DFT results

Compound & Symmetry & Functional & Result \\
\hline
rock-salt CsBr & Fm-3m & PBEsol & unit cell volume 373.4 Å³; number of formula units Z 4 \\
Ca2MgS3 & Immm & PBEsol & conventional cell volume (Z = 2) 248.7 Å³ \\
spinel Cr2HgS4 & - & AM05 & unit cell volume (Z = 8) 1054 Å³; volume per atom 18.83 Å³ \\
Mo2SiTeSe5 & P2 & r2SCAN+rVV10 & cell volume V 485.3 Å³; number of formula units Z 2 \\